First-principles data

Zr2IrAuSn2 in R3m was studied in DFT (LDA), where its volume of the conventional unit cell (hexagonal axes) equals 381.0 Å³ and its number of atoms in the cell equals 18. Within hybrid DFT (HSE06), Al3BP4 in Pmm2 is found to have a volume of the conventional unit cell (Z = 1) of 144.4 Å³. BiO2Sc2 in I4/mmm, #139 was studied in DFT (LDA), where its volume of the conventional unit cell (10 atoms) equals 163.0 Å³. Within SevenNet-l3i5 (machine-learned potential), Al3CuNi in P3m1, #156 is found to have a volume of the conventional unit cell (Z = 1) of 71.74 Å³. O6PtSi2 in C2/c, #15 was studied in DFT (r2SCAN), where its volume of the conventional unit cell equals 409.0 Å³, its number of formula units Z equals 4 and its volume per atom equals 11.36 Å³. Within DFT (r2SCAN), ThU2Sb2N3 in P4/nmm is found to have a volume of the conventional unit cell (Z = 2) of 331.7 Å³. chalcopyrite AISe in I-42d, #122 was studied in DFT (r2SCAN), where its volume of the conventional unit cell equals 449.3 Å³ and its number of formula units Z equals 4. BLiO8W2 in Pc, #7 was studied in DFT (r2SCAN), where its volume of the conventional unit cell equals 286.3 Å³ and its number of atoms in the cell equals 24. La2FeIr4Pb3 in P-4m2 was studied in DFT (r2SCAN), where its volume of the conventional unit cell (Z = 1) equals 221.1 Å³ and its volume per atom equals 22.11 Å³. Within DFT (r2SCAN), H3NiSr in Pm-3m, #221 is found to have a volume of the conventional unit cell (5 atoms) of 48.85 Å³. Within DFT (PBEsol), ClH2LuSe2 in P21/m, #11 is found to have a volume of the conventional unit cell (Z = 2) of 231.0 Å³. AgAl3Ba2Cd4 in P-4m2, #115 was studied in hybrid DFT (HSE06), where its volume of the conventional unit cell (Z = 1) equals 264.8 Å³. Within DFT (LDA), AlIr in R-3m, #166 is found to have a volume of the conventional unit cell (hexagonal axes) of 82.72 Å³ and a number of formula units Z of 3. CuGaSn2O6 in R3 was studied in SevenNet-l3i5 (machine-learned potential), where its volume of the conventional unit cell (hexagonal axes, Z = 3) equals 354.2 Å³. Within hybrid DFT (HSE06), MgSiZn in P63/mmc, #194 is found to have a volume of the conventional unit cell (Z = 2) of 108.7 Å³. Within vdW-DF3-opt1, MgLaNO in P4/mmm is found to have a volume of the conventional unit cell of 60.87 Å³ and a number of atoms in the cell of 4. Within HSE06+D3, AlSbSe in P21/m, #11 is found to have a volume of the conventional unit cell (6 atoms) of 180.0 Å³. Within DFT (r2SCAN), chalcopyrite lithium aluminum ditelluride is found to have a volume of the conventional unit cell (Z = 4) of 482.6 Å³. Within DFT (LDA), Fe2Al in P-3m1 is found to have a volume of the conventional unit cell of 33.87 Å³ and a number of atoms in the cell of 3. Within DFT (r2SCAN), N2WZr in P21/m, #11 is found to have a volume of the conventional unit cell (Z = 2) of 88.08 Å³ and a volume per atom of 11.01 Å³. Fe5Mg in F-43m, #216 was studied in DFT (r2SCAN), where its volume of the conventional unit cell (24 atoms) equals 318.0 Å³ and its volume per atom equals 13.25 Å³. Within DFT (r2SCAN), As2BaPd5 in Immm, #71 is found to have a volume of the conventional unit cell of 302.9 Å³ and a number of atoms in the cell of 16. Au3TaSe2Te2 in Cmm2 was studied in DFT (PBEsol), where its volume of the conventional unit cell (Z = 2) equals 453.5 Å³. CuRhTa in I4mm, #107 was studied in DFT (PBEsol), where its volume of the conventional unit cell (Z = 2) equals 86.29 Å³. O2SnZn in P4mm, #99 was studied in PBE+D3(BJ), where its volume of the conventional unit cell equals 67.08 Å³, its number of atoms in the cell equals 4 and its volume per atom equals 16.77 Å³. Cd2HgTe6Zn3 in P3m1, #156 was studied in DFT (PBEsol), where its volume of the conventional unit cell equals 373.3 Å³, its number of atoms in the cell equals 12 and its volume per atom equals 31.11 Å³. BrSe2U in Cmcm, #63 was studied in r2SCAN+rVV10, where its volume of the conventional unit cell (Z = 4) equals 426.6 Å³. Within MACE-MPA-0 (machine-learned potential), ordered Hf0.75Ti0.25O2 in Immm, #71 is found to have a volume of the conventional unit cell (24 atoms) of 293.1 Å³. Within MACE-MPA-0 (machine-learned potential), trizirconium tetranitride in I-43d, #220 is found to have a volume of the conventional unit cell of 458.4 Å³ and a number of formula units Z of 4. Within DFT (PBEsol), Mg2SSn2Te3 in P4mm, #99 is found to have a volume of the conventional unit cell of 215.5 Å³, a number of formula units Z of 1 and a volume per atom of 26.94 Å³. SrScCu2 in P4/mmm was studied in DFT (r2SCAN), where its volume of the conventional unit cell (Z = 1) equals 84.68 Å³. Al9Co2Eu in P6/mmm, #191 was studied in PET-OMat-S (machine-learned potential), where its volume of the conventional unit cell (12 atoms) equals 208.9 Å³ and its volume per atom equals 17.41 Å³.